Calculated properties

Crystal; Symmetry; System; Method; m_e* [mₑ]
HfZr2GeC4; P3m1, no. 156; -; r2SCAN meta-GGA; 0.55
CuBS2; P21, no. 4; +1.5% strain applied along the [001] axis; DFT (PBEsol); 0.78